Calculated properties

Calculations on GaN(10−10) (wurtzite type) covered by Zn(0001) with r²SCAN+rVV10 (remark: this method failed its lab check) yield a work of separation of 1.27 J/m², a work of adhesion (at most twice the metal's surface energy) of 1.15 J/m² and a contact angle of 0 degrees.

Calculations on Tb2GeNbN5 [No. 36] with DFT-r2SCAN (remark: 4f levels left out) yield an energy above hull of 0.0 meV/atom and a density of 8.40 g/cm³.